DFT results

r2SCAN+rVV10 gives Y₅Rh₂Te₂ (Cmce, #64) a total m_s (with SOC) of 0.91 μB per formula unit.
DFT (r2SCAN) predicts that Sc₆PtAl₃ (P2₁/m, #11) has a total m_s (with SOC) of 1.33 μB per formula unit.
DFT (r2SCAN) gives La6Au2S (P21/c) a total m_s (with SOC) of 1.54 μB per formula unit.
DFT (r2SCAN) predicts that V₃Rh₂Ir (Ima2, #46) has a total m_s (with SOC) of 0.82 μB per formula unit.
DFT (r2SCAN) predicts that La6HfO12 (R-3) has a total m_s (with SOC) of 1.98 μB per formula unit.
DFT (r2SCAN) predicts that Ba₃MgSn₂O₉ (P-3m1, #164) has a total m_s (with SOC) of 2.00 μB per formula unit.
DFT (r2SCAN) predicts that Pu5Ga3 (I4/mcm) has a total m_s (with SOC) of 26.98 μB per formula unit.